Bi3SbTe4I4 (P3m1) by MS1 (remark: doubtful: it includes the strain energy of another functional's geometry) -> formation energy -0.34 eV/atom
TlUBr6 (Cc) by r2SCAN+rVV10 -> field gradient Vzz (Tl) 4.33 ×10²¹ V/m², field gradient's asymmetry (Tl) 0.37
Ni2CuW (I-4m2) by PET-OMat-S (machine-learned potential) (remark: without LO-TO splitting) -> highest zone-center phonon 252 cm-1
AuAgSe4 (P2/c), for T = 300 K by r²SCAN -> lattice thermal conductivity 1.4 W/(m K), isotopically pure lattice thermal conductivity 1.4 W/(m K), lattice thermal conductivity in 100 nm grains 0.97 W/(m K), lattice thermal diffusivity 0.85 mm²/s, isochoric heat capacity 1.66 MJ/(m³ K), heat capacity weighted anharmonic linewidth percent of frequency 3.1
TiLa6Ge2S14 (P3) by r²SCAN -> energy above hull 0.0 meV/atom, cohesive energy 5.31 eV/atom, density 4.49 g/cm³
Rb2MnF6 (P63mc) by r2SCAN + SOC -> magnetic anisotropy constant 0.019 MJ/m³, magnetic anisotropy energy 0.017 meV per magnetic atom, spin magnetisation 0.24 T
C4H12CuN8 (P-1) by r2SCAN+rVV10 -> magnetic moment 0.00 μB/atom
Zn2BaSi2 (I4/mmm) by SevenNet-l3i5 (machine-learned potential) -> formation energy -0.31 eV/atom